Computed values

WPI in P-6m2 by rev-vdW-DF2 => unit cell volume 122.2 Å³, number of atoms in the cell 6, volume per atom 20.36 Å³
YbZn2(PO4)2 in P-1 by r2SCAN => cell volume V (26 atoms) 331.8 Å³
Sm2Co3Ga9 in Cmcm by r2SCAN => volume of the conventional unit cell 881.4 Å³, number of formula units Z 4
Ge3Hf3N8 in Pm by optB88-vdW => unit cell volume (Z = 1) 207.8 Å³
CaYAlO4 in I4mm by r2SCAN+rVV10 => unit cell volume (Z = 2) 155.1 Å³
Hf2ZnGa5 in P4/mmm by PBE => volume of the conventional unit cell 136.2 Å³, number of atoms in the cell 8
Ca₃FeScSi₃O₁₂ in Ia-3 by r2SCAN+U => unit cell volume (160 atoms) 1797 Å³
Mg2GeO4 in Fd-3m by r2SCAN => volume of the conventional unit cell (56 atoms) 561.1 Å³
ordered Na₅InSe₃.₅S₀.₅ in Pm by PBEsol => unit-cell volume 510.9 Å³, number of atoms in the cell 20
Li₂SrC₃ in I4/mmm by r2SCAN => cell volume 148.9 Å³, number of formula units Z 2, volume per atom 12.41 Å³
KCo₃GeAs₂ in Fmmm by r2SCAN => cell volume V 1160 Å³, number of formula units Z 8
SnO2 in R32 by PET-OMAD-S (machine-learned potential) => cell volume V (hexagonal axes) 697.0 Å³, number of formula units Z 9